## Al3 Fe1 Ir2 [P4/mmm]
BEEF-vdW results
lowest q = 0 optical phonon frequency ν$_{opt}$ (minus sign if imaginary): 95.00 1/cm

## F5 Ni1 Zn1 [C2/c]
r2SCAN+U shifted to the HSE06 gap results
refractive index at 589 nm for light polarized along c: 1.59
n$_{b}$(589 nm): 1.82
n(589 nm) for E ⊥ bc: 2.07

## CaLaAuSi3 [Fmmm]
r²SCAN results
electric field gradient (EFG) V$_{zz}$ at calcium nuclei: -1.06 ×10²¹ V/m²
Ca quadrupolar asymmetry parameter η$_{Q}$: 0.59
Ca quadrupolar coupling magnitude: 1.05 MHz
max. NQR freq. (Ca): 0.216 MHz
electric field gradient (EFG) V$_{zz}$ at lanthanum nuclei: 3.05 ×10²¹ V/m²
La quadrupolar asymmetry parameter η$_{Q}$: 0.71

## Au1 In1 Sm1 [P$\bar{6}$2m]
r²SCAN results
mean Bader charge on samarium atoms: 1.57 e
mean Bader charge on gold atoms: -1.56 e
mean Bader charge on indium atoms: -0.02 e

## Am1 Np1 O5 [C2/c]
r²SCAN results
electron density-of-states effective mass: 3.6 m_e
effective density of states for electrons at T = 300 K: 1.7e+20 cm^-3
splitting between the lowest CB and the next like-spin CB: 0.22 eV
ΔE from CBM to opposite-spin CBM: 1.22 eV
hole effective mass m$_{h}$*: 1.7 m_e
valence-band density-of-states effective mass: 1.5 m_e

## Lu1 Sn2 Zn1 [P4/nmm], Mössbauer hyperfine parameters of 119Sn
r²SCAN results
average isomer shift relative to CaSnO$_{3}$ or SnO$_{2}$: 2.11 mm/s

## Fe1 H6 N2 O4 P1 [Pnma]
r2SCAN+U results
theoretical density: 2.49 g/cm³

## B1 Ni2 [I4/mcm], 300 K
r²SCAN results
cubic-to-harmonic force ratio in percent at classical thermal displacements: 16
Γ$_{4ph}$ as a percentage of Γ$_{total}$ for heat-carrying phonons: 10
coherence contribution to lattice thermal conductivity in percent: 1